First-principles data

## strontium aluminum sulfide (SrAl2S4) in P4/nbm
an estimate of Eu²⁺'s light (r2SCAN+U ΔSCF and a learned potential's force constants, scaled to measurement) results
estimated energy of Eu²⁺'s 5d-4f emission: 2.73 eV

## potassium sodium aluminum phosphide (K2NaAlP2) in Ibam
an estimate of Eu²⁺'s light (r2SCAN+U ΔSCF and a learned potential's force constants, scaled to measurement) results
estimated energy of Eu²⁺'s 5d-4f emission: 1.50 eV